r2SCAN-L gives GePt3Si in Cmcm, no. 63 (remark: doubtful: it includes the strain energy of another functional's geometry) an alloy formation enthalpy from the Cmcm parent compounds Pt3Ge2 and Pt3Si2 of -16.50 meV atom⁻¹.